Computed values

PBEsol predicts that Hf3Sn [Pm-3m, #221] has a unit cell volume (Z = 1) of 84.08 Å³.
r2SCAN predicts that Mg3ZnCd2S4Se2 [P1, #1] has a cell volume V (Z = 1) of 288.0 Å³ and a volume per atom of 24.00 Å³.
rMS-RPBEl gives titanium monosilicide [Pm-3m, #221] a volume of the conventional unit cell of 30.19 Å³ and a number of atoms in the cell of 2.
SG4 gives Pb2CuInO3S [P4/nmm, #129] a conventional cell volume (Z = 2) of 255.2 Å³.
r2SCAN gives Rb3K8Ca2H7 [I4/mmm, #139] a unit cell volume (Z = 2) of 1656 Å³.
PBEsol predicts that PtRhCo2 [R-3m, #166] has a cell volume (hexagonal axes) of 152.2 Å³ and a number of formula units Z of 3.
r2SCAN gives AgZn2AlSe2S2 [Fmm2, #42] a conventional cell volume of 702.6 Å³ and a number of formula units Z of 4.
SevenNet-l3i5 (machine-learned potential) predicts that ordered Ba0.5Sr0.5RuO3 [Imm2, #44] has a volume of the conventional unit cell of 261.2 Å³ and a number of atoms in the cell of 20.